First-principles data

r2SCAN+rVV10 gives tetragonal KRbSeBr6 (I-4m2, No. 119) a cell volume (Z = 2) of 564.9 Å³.
r2SCAN+D3(BJ) gives monoclinic BiAs5S2Te7 (Cm, No. 8) a unit cell volume (Z = 2) of 830.5 Å³ and a volume per atom of 27.68 Å³.
SevenNet-0 (machine-learned potential) predicts that orthorhombic TiSe (Pnma, No. 62) has a cell volume of 140.8 Å³, a number of atoms in the cell of 8 and a volume per atom of 17.60 Å³.
r2SCAN+U predicts that monoclinic Fe2VO3(PO4) (Cm, No. 8) has a conventional cell volume (Z = 2) of 255.4 Å³.
PBE+D3(BJ) predicts that Hf4PtS8Se2 (Cm) has a unit-cell volume of 647.3 Å³, a number of atoms in the cell of 30 and a volume per atom of 21.58 Å³.
rev-vdW-DF2 gives rhombohedral Ge6NbTe8 (R-3, No. 148) a volume of the unit cell (hexagonal axes, 45 atoms) of 1362 Å³ and a volume per atom of 30.27 Å³.
r²SCAN gives orthorhombic KNa2CaH5 (Immm, No. 71) a conventional cell volume of 308.6 Å³ and a number of formula units Z of 2.
r2SCAN+rVV10 gives monoclinic Rb3LiNp2Se6 (C2/m, No. 12) a unit cell volume of 725.8 Å³, a number of formula units Z of 2 and a volume per atom of 30.24 Å³.
GGA-PBE predicts that tetragonal TaNbO5 (I4mm, No. 107) has a cell volume (14 atoms) of 266.7 Å³.
BEEF-vdW predicts that RbZn5 (P6/mmm) has a conventional cell volume (6 atoms) of 136.6 Å³.
GGA-PBEsol gives tetragonal HgRhSi2 (P4/nmm, No. 129) a cell volume of 128.0 Å³, a number of atoms in the cell of 8 and a volume per atom of 16.01 Å³.
HSE gives HfV3O9 (Cc) a unit-cell volume (52 atoms) of 886.1 Å³.
vdW-DF predicts that InGaS2 (I222) has a cell volume V of 418.7 Å³, a number of formula units Z of 4 and a volume per atom of 26.17 Å³.
r²SCAN gives tetragonal HfPtAu (P4/nmm, No. 129) a unit-cell volume (6 atoms) of 106.6 Å³.
MACE-MPA-0 (machine-learned potential) gives orthorhombic Zn2SnSiN4 (Pmn21, No. 31) a conventional cell volume of 195.3 Å³ and a number of formula units Z of 2.
r2SCAN+rVV10 gives tetragonal Pr4BiTe3 (I4/mmm, No. 139) a unit cell volume (16 atoms) of 530.6 Å³.
MS2 predicts that trigonal Sr5PbSe6 (P-31m, No. 162) has a cell volume V (Z = 1) of 371.0 Å³.
PET-OMat-S (machine-learned potential) predicts that hexagonal WN (P63/mmc, No. 194) has a cell volume (4 atoms) of 40.81 Å³ and a volume per atom of 10.20 Å³.
PET-OMat-S (machine-learned potential) predicts that orthorhombic MnPd5Co6 (Cmmm, No. 65) has a unit cell volume (Z = 2) of 314.0 Å³.
GGA-PBEsol predicts that orthorhombic HfZr3Se8 (Cmmm, No. 65) has a volume of the conventional unit cell of 549.3 Å³ and a number of formula units Z of 2.
PET-OMat-S (machine-learned potential) predicts that tetragonal HfVCSi (P4/mmm, No. 123) has a conventional cell volume of 57.44 Å³, a number of formula units Z of 1 and a volume per atom of 14.36 Å³.
GGA-PBEsol gives orthorhombic TiTaAl4 (Amm2, No. 38) a unit cell volume (Z = 2) of 187.9 Å³.
r2SCAN+U gives tetragonal LiTiVO4 (P43, No. 78) a cell volume (Z = 4) of 292.6 Å³ and a volume per atom of 10.45 Å³.
r²SCAN predicts that tetragonal LiSi (I41/a, No. 88) has a unit cell volume of 497.9 Å³ and a number of atoms in the cell of 32.